Simulation summary

C$_{4}$H$_{3}$BrN$_{2}$ in P2$_{1}$/c, no. 14 was studied in r2SCAN+rVV10, where its EFG tensor eigenvalue V$_{zz}$ for Br equals 77.5 ×10²¹ V/m², its asymmetry parameter of the electric field gradient at Br equals 0.06, its Br quadrupolar coupling magnitude equals 578 MHz and its highest Br NQR frequency equals 289 MHz.
Within PET-OMAD-S (machine-learned potential), Al$_{4}$BAs$_{5}$ in R3m, no. 160 is found to have a lowest q = 0 optical phonon frequency ν$_{opt}$ (minus sign if imaginary) of 49.41 cm-1.